{"formula": "LaScAl", "sg": "P4/nmm", "xc": "r2SCAN", "mean Bader charge on lanthanum atoms [e]": 0.60, "mean Bader charge on scandium atoms [e]": 1.06, "mean Bader charge on aluminum atoms [e]": -1.61}
{"formula": "monoclinic C₆H₆Br₂Cl₂CuN₄", "sg": "P2₁/c, No. 14", "xc": "r²SCAN+rVV10", "mean Bader charge on copper atoms [e]": 1.10, "mean Bader charge on carbon atoms [e]": 0.31, "mean Bader charge on nitrogen atoms [e]": -0.81, "mean Bader charge on hydrogen atoms [e]": 0.28, "mean Bader charge on bromine atoms [e]": -0.04, "mean Bader charge on chlorine atoms [e]": -0.65}
{"formula": "cubic La₆Mg₂₃Sb", "sg": "Fm3̄m, No. 225", "xc": "r2SCAN", "mean Bader charge on lanthanum atoms [e]": 1.08, "mean Bader charge on magnesium atoms [e]": -0.21, "mean Bader charge on antimony atoms [e]": -1.74}
{"formula": "monoclinic C₂H₂BNF₄", "sg": "P2₁, No. 4", "xc": "r²SCAN+rVV10", "mean Bader charge on carbon atoms [e]": 0.92, "mean Bader charge on hydrogen atoms [e]": 0.17, "mean Bader charge on boron atoms [e]": 2.50, "mean Bader charge on nitrogen atoms [e]": -1.47, "mean Bader charge on fluorine atoms [e]": -0.80}
{"formula": "triclinic Ba₂Sr₈Pd", "sg": "P1̄, No. 2", "xc": "r2SCAN", "mean Bader charge on barium atoms [e]": 0.25, "mean Bader charge on strontium atoms [e]": 0.29, "mean Bader charge on palladium atoms [e]": -2.83}
{"formula": "tetragonal K₂SeBr₆", "sg": "P4/mnc, No. 128", "xc": "r²SCAN+rVV10", "mean Bader charge on potassium atoms [e]": 0.87, "mean Bader charge on selenium atoms [e]": 0.86, "mean Bader charge on bromine atoms [e]": -0.43}
{"formula": "monoclinic Ga₂Te₂S", "sg": "Cc, No. 9", "xc": "r²SCAN+rVV10", "mean Bader charge on gallium atoms [e]": 0.88, "mean Bader charge on tellurium atoms [e]": -0.44, "mean Bader charge on sulfur atoms [e]": -0.87}
{"formula": "Y3RuGe2", "sg": "Pnma", "xc": "r2SCAN", "mean Bader charge on yttrium atoms [e]": 1.58, "mean Bader charge on ruthenium atoms [e]": -1.46, "mean Bader charge on germanium atoms [e]": -1.63}
{"formula": "rhombohedral Cs₂Ca(TeO₃)₂", "sg": "R3̄m, No. 166", "xc": "r2SCAN", "mean Bader charge on cesium atoms [e]": 0.87, "mean Bader charge on calcium atoms [e]": 1.63, "mean Bader charge on tellurium atoms [e]": 2.16, "mean Bader charge on oxygen atoms [e]": -1.28}
{"formula": "NaInGeTe4", "sg": "I-4", "xc": "r²SCAN+rVV10", "mean Bader charge on sodium atoms [e]": 0.84, "mean Bader charge on indium atoms [e]": 0.79, "mean Bader charge on germanium atoms [e]": 0.45, "mean Bader charge on tellurium atoms [e]": -0.52}
{"formula": "maslovite (BiPtTe)", "xc": "r²SCAN+rVV10", "mean Bader charge on bismuth atoms [e]": 0.66, "mean Bader charge on platinum atoms [e]": -0.65, "mean Bader charge on tellurium atoms [e]": -0.01}
{"formula": "monoclinic C₉H₂₁AuBr₅P", "sg": "Cc, No. 9", "xc": "r²SCAN+rVV10", "mean Bader charge on gold atoms [e]": 0.35, "mean Bader charge on carbon atoms [e]": -0.20, "mean Bader charge on phosphorus atoms [e]": 1.84, "mean Bader charge on hydrogen atoms [e]": 0.03, "mean Bader charge on bromine atoms [e]": -0.22}
{"formula": "Sr2AuAl", "sg": "Amm2", "xc": "r2SCAN", "mean Bader charge on strontium atoms [e]": 1.29, "mean Bader charge on gold atoms [e]": -2.40, "mean Bader charge on aluminum atoms [e]": -0.19}
{"formula": "monoclinic Ni₄ZnIn", "sg": "C2/m, No. 12", "xc": "r2SCAN", "mean Bader charge on nickel atoms [e]": -0.17, "mean Bader charge on zinc atoms [e]": 0.23, "mean Bader charge on indium atoms [e]": 0.45}
{"formula": "tetragonal Ba₂ZnGa₃Al₄", "sg": "P4̄m2, No. 115", "xc": "r2SCAN", "mean Bader charge on barium atoms [e]": 1.16, "mean Bader charge on zinc atoms [e]": -0.72, "mean Bader charge on gallium atoms [e]": -1.43, "mean Bader charge on aluminum atoms [e]": 0.67}
{"formula": "orthorhombic ordered PdGe₀.₅Si₀.₅", "sg": "Pmn2₁, No. 31", "xc": "r2SCAN", "mean Bader charge on palladium atoms [e]": -0.49, "mean Bader charge on germanium atoms [e]": 0.33, "mean Bader charge on silicon atoms [e]": 0.65}
{"formula": "hexagonal Ba₃Sr₃Ag₂Au", "sg": "P6̄2m, No. 189", "xc": "r2SCAN", "mean Bader charge on barium atoms [e]": 0.93, "mean Bader charge on strontium atoms [e]": 1.05, "mean Bader charge on silver atoms [e]": -1.72, "mean Bader charge on gold atoms [e]": -2.50}
{"formula": "orthorhombic La₄SbTe₃", "sg": "Cmmm, No. 65", "xc": "r²SCAN+rVV10", "mean Bader charge on lanthanum atoms [e]": 1.52, "mean Bader charge on antimony atoms [e]": -1.75, "mean Bader charge on tellurium atoms [e]": -1.45}
{"formula": "tetragonal Ca₆AgIn", "sg": "I4/mmm, No. 139", "xc": "r2SCAN", "mean Bader charge on calcium atoms [e]": 0.69, "mean Bader charge on silver atoms [e]": -1.85, "mean Bader charge on indium atoms [e]": -2.27}
{"formula": "MnRuZn2", "sg": "I4/mmm", "xc": "r2SCAN", "mean Bader charge on manganese atoms [e]": 0.64, "mean Bader charge on ruthenium atoms [e]": -0.72, "mean Bader charge on zinc atoms [e]": 0.04}
{"formula": "monoclinic Sr₅PbSe₆", "sg": "C2/m, No. 12", "xc": "r²SCAN+rVV10", "mean Bader charge on strontium atoms [e]": 1.50, "mean Bader charge on lead atoms [e]": 0.97, "mean Bader charge on selenium atoms [e]": -1.41}
{"formula": "monoclinic Na₃Tm₂BiS₆", "sg": "C2/m, No. 12", "xc": "r2SCAN", "mean Bader charge on sodium atoms [e]": 0.87, "mean Bader charge on thulium atoms [e]": 1.98, "mean Bader charge on bismuth atoms [e]": 1.40, "mean Bader charge on sulfur atoms [e]": -1.33}
{"formula": "monoclinic HoP₅O₁₄", "sg": "C2/c, No. 15", "xc": "r2SCAN", "mean Bader charge on holmium atoms [e]": 2.41, "mean Bader charge on phosphorus atoms [e]": 3.88, "mean Bader charge on oxygen atoms [e]": -1.56}
{"formula": "Sr2MgIn12", "sg": "P4/nbm", "xc": "r2SCAN", "mean Bader charge on strontium atoms [e]": 1.39, "mean Bader charge on magnesium atoms [e]": 1.44, "mean Bader charge on indium atoms [e]": -0.35}